Calculated properties

Compound & Symmetry & Case & Functional & Remark & Result \\
\hline
Ag$_{2}$TaV$_{2}$S$_{6}$ & P$\bar{1}$ & - & r2SCAN & - & B/G 2.85; longitudinal sound velocity v$_{L}$ 4.00 km s⁻¹; transverse sound velocity 1.96 km s⁻¹; average speed of sound 2.20 km s⁻¹; θ$_{Debye}$ 242 K; amorphous limit of the lattice thermal conductivity 0.60 W/m·K \\
ordered In$_{0.4}$Al$_{0.6}$Sb & I$\bar{4}$m2 & point defect P$_{Sb}$ (site 2 of 3), 1 of 15 replaced & r2SCAN & - & cell parameter a 4.435 angstrom; lattice parameter c 31.43 angstrom; average distance from the impurity site to the 4 nearest atoms 2.521 angstrom; volume change per atom -2.208 % \\
CoPt(101) [P4/mmm] on top of TaB$_{2}$(0001) [P6/mmm] & - & - & r²SCAN+rVV10 & - & work of separation W$_{sep}$ 5.27 J m⁻²; d$_{min}$ (film–substrate) 2.44 angstrom; ΔΦ (CoPt relative to TaB$_{2}$) 0.19 eV \\
BaCu2Sb4 & Fddd & - & r²SCAN+rVV10 & - & L* (CIELAB colour) 74; CIE 1976 a* coordinate -2; b* (CIELAB color) 1; chroma (C*$_{ab}$) 2 \\
α-trisilicon tetranitride & - & point defect B$_{Si}$ & r²SCAN, against HSE06's band edges & - & E$_{A}$ − E$_{V}$ 1.27 eV; deepest defect energy level (above the VBM or below the CBM, whichever is closer) 1.27 eV; defect emission peak energy 4.10 eV; classical barrier for nonradiative carrier capture 5.44 eV \\
a-Si$_{24.3}$Sr$_{9.9}$La$_{7}$O$_{38.9}$N$_{20}$ & - & - & r²SCAN+rVV10 & a learned potential made the glass & 300 K min. thermal conductivity (Cahill-Pohl) 0.95 W/m·K; κ$_{min}$ (Cahill-Pohl, high-T limit) 1.1 W/m·K; speed of sound (longitudinal) 5.44 km s⁻¹; transverse speed of sound 2.95 km s⁻¹ \\
AuSeCl & P$\bar{1}$ & - & PET-OMat-S+D3(BJ) (machine-learned potential) & - & polycrystalline shear modulus in the Voigt-Reuss-Hill approximation 8.69 GPa; modulus of elasticity (Hill average) 22.92 GPa; VRH Poisson's ratio 0.320 \\
TiTaAl$_{2}$ & I4/mmm & - & r2SCAN & - & G 82 GPa; Young's modulus (Y) 207 GPa \\